Calculations on TiSi2 on CdS(10-10) with r²SCAN yield an interfacial energy of 0.583 J m-2. Calculations on TiS on 3C-SiC(001) with r²SCAN yield an interfacial energy of 2.29 J m-2. With r²SCAN, we obtain for a PdAs₂/6H-SiC(0001) Schottky junction an interfacial energy of 1.62 J m-2. Calculations on a NbSi₂/O-terminated diamond(111) Schottky junction with r²SCAN yield an interfacial energy of -2.80 J m-2. Calculations on a WB₂/diamond(111) Schottky junction with r²SCAN yield an interfacial energy of 3.88 J m-2. With r²SCAN, we obtain for an Au₅Sn/InAs(110) Schottky junction an interfacial energy of 0.22 J m-2. Calculations on a VPt₃/diamond(110) Schottky junction with r²SCAN yield an interfacial energy of 4.18 J m-2. With r²SCAN, we obtain for a C₄₉-TiSi₂/Si(111) Schottky junction, with interfacial C an interfacial energy of 1.41 J m-2.